Calculated properties

| formula | symmetry | method | result |
|---|---|---|---|
| tetragonal zirconium silicon sulfide | P4/nmm | r2SCAN+rVV10 | unit cell volume (6 atoms) 101.8 Å³ |
| tetragonal Ti₂CuSn | P4/mmm | optPBE-vdW | unit cell volume 67.41 Å³; number of formula units Z 1 |
| tetragonal MgPb₂ZnSe₄ | I4̄ | DFT-HSE06 | unit cell volume 501.8 Å³; number of formula units Z 2 |
| tetragonal Zr₃Te | P4/mmm | DFT-r2SCAN | unit cell volume 90.13 Å³; number of atoms in the cell 4 |
| cubic Ba₂BiAlO₆ | Fm3̄m | DFT-r2SCAN | cell volume V (40 atoms) 536.8 Å³ |
| trigonal Sn₂Pb₅Si | P3m1 | DFT-r2SCAN | volume of the conventional unit cell 296.7 Å³; number of atoms in the cell 8; volume per atom 37.09 Å³ |
| NaCl-type lutetium monosulfide | - | DFT-PBEsol | unit cell volume 149.4 Å³; number of formula units Z 4; volume per atom 18.67 Å³ |
| orthorhombic Nd₄O₄Se₃ | Amm2 | DFT-r2SCAN | unit cell volume (Z = 2) 442.0 Å³; volume per atom 20.09 Å³ |